First-principles data

1. CuAu-ordered GaAlN₂, (100) face, terminated by GaN over AlN, from the bulk band edges: r2SCAN surface electron affinity (EA) 2.99 eV
2. HoOCl in P4/nmm: r2SCAN highest polar LO phonon frequency 587 cm-1
3. Ca5FeSi6O18 in P-1, at 600 K: r2SCAN+U phononic part of the thermal conductivity 2.1 W/(m·K), lattice thermal conductivity κ_pure of isotopically pure material 2.1 W/(m·K), lattice thermal conductivity at a grain size of 100 nm 2.0 W/(m·K), lattice thermal diffusivity 0.75 mm²/s, constant-volume heat capacity 2.84 MJ/(m³ K), Cv-weighted anharmonic phonon linewidth as % of frequency 6.5
4. RhTaO₄ in I4₁md, No. 109: r2SCAN (remark: signs depend on the cell's orientation) ionic part of the EO coefficient r13 0.05 pm/V, ionic part of the EO coefficient r51 -4.27 pm/V, ionic part of the EO coefficient r33 -3.24 pm/V
5. amorphous AlN, Gd on Al's site, mean over sites: HSE06 (remark: this method failed its lab check in oxides; a learned potential made the glass; the carrier often lies away from the defect) E(+/0) - E_VBM 0.41 eV, E_CBM - E(+/0) 3.11 eV, E(0/-) - E_VBM 3.33 eV, E_CBM - E(0/-) 0.19 eV
6. Y6Bi3Sb2Se in C2/m: r2SCAN+rVV10 CIELAB lightness 68, CIELAB a* (+ red, − green) 1, colour coordinate b* 0.00, CIE 1976 a,b chroma 1
7. Sr₃SbAs in P2₁/c, No. 14: r2SCAN+SOC valence-band spin splitting 0.00 meV, valence-band spin-splitting constant 0.00 eV Å, spin splitting of the conduction band 0.00 meV, spin-splitting strength α in the conduction band 0.00 eV Å
8. Bi3AsTe6 in R3m: r2SCAN+rVV10 distance to the convex hull 21 meV/atom, E_coh 2.75 eV/atom, density 7.33 g/cm^3, DFT+SOC formation energy -0.123 eV/atom